Computed values

GGA-PBEsol run on NiPt₂Al₄ in C2/m, No. 12 finished: density of states within about 0.2 eV of the Fermi level = 0.374 states/eV per atom
HSE run on Zn₈Pb in I4/mmm, No. 139 finished: density of states within about 0.2 eV of the Fermi level = 0.259 states/eV per atom
GGA-PBEsol run on MnRh₂Al₃ in P4/mmm, No. 123 finished: density of states within about 0.2 eV of the Fermi level = 0.478 states/eV per atom, spin polarisation near the Fermi level = -63.20 %, largest spin moment on one atom = 1.733 μB
WC run on MoPd₆Au₂ in C2/m, No. 12 finished: density of states within about 0.2 eV of the Fermi level = 0.932 states/eV per atom
r²SCAN+rVV10 run on Ir2CuZn in P4mm, +1.5% uniaxial strain along [100], other dimensions held finished: density of states within about 0.2 eV of the Fermi level = 0.712 states/eV per atom, mean Fermi velocity = 3.664 10⁵ m/s, energy relative to the unstrained cell = 3.954 meV/atom, uniaxial stress, positive in tension = 6.040 GPa
WC run on TiMo₅ in Cmmm, No. 65 finished: density of states within about 0.2 eV of the Fermi level = 0.478 states/eV per atom
GGA-PBEsol run on Au₃In in Pmm2, No. 25, cell parameters taken from Au₃Ag finished: density of states within about 0.2 eV of the Fermi level = 0.322 states/eV per atom, mean Fermi velocity = 9.491 10⁵ m/s, Drude plasma energy (mean over directions) = 7.531 eV, resistivity times mean free path, ρλ (mean over directions) = 9.970 10⁻¹⁶ Ω m²
r²SCAN+D3(BJ)-ATM run on ZrTaRu₂ in P4/mmm, No. 123, -1.2% uniaxial strain parallel to [100] finished: density of states within about 0.2 eV of the Fermi level = 0.739 states/eV per atom, mean Fermi velocity = 3.845 10⁵ m/s, energy relative to the unstrained cell = 2.301 meV/atom, uniaxial stress, positive in tension = -3.788 GPa
HSE12s run on Ti2Ni2Al in P4/mbm finished: density of states within about 0.2 eV of the Fermi level = 0.423 states/eV per atom
r²SCAN run on ZrHfCu in P4/mmm, No. 123 finished: density of states within about 0.2 eV of the Fermi level = 0.501 states/eV per atom, energy relative to the P4/nmm structure = 0.50 meV/atom
LDA run on La₅Ag₄Sn in P4/mmm, No. 123, strained +2.25% in shear between [110] and [001] finished: density of states within about 0.2 eV of the Fermi level = 1.084 states/eV per atom
r²SCAN+SOC run on FeGa₂Al₆ in P6̄2m, No. 189 finished: density of states within about 0.2 eV of the Fermi level = 0.262 states/eV per atom, largest spin moment on one atom = 0.794 μB, largest orbital moment on one atom, in size = 0.009 μB
PBEsol+SOC run on Ni7Cu2 in C2/m finished: density of states within about 0.2 eV of the Fermi level = 1.504 states/eV per atom, largest spin moment on one atom = 0.523 μB, largest orbital moment on one atom, in size = 0.049 μB
OFR2 run on WIrTiAl in F4̄3m, No. 216, cell parameters taken from NbIrTiAl finished: density of states within about 0.2 eV of the Fermi level = 0.938 states/eV per atom, mean Fermi velocity = 3.142 10⁵ m/s, spin polarisation near the Fermi level = -19.94 %, largest spin moment on one atom = 0.848 μB
SCAN+rVV10 run on Cu₂In₃Sn in Cmmm, No. 65 finished: density of states within about 0.2 eV of the Fermi level = 0.395 states/eV per atom
GGA-PBEsol run on Ir5Ni in P4/mmm, on the lattice of Ir5Pt finished: density of states within about 0.2 eV of the Fermi level = 1.208 states/eV per atom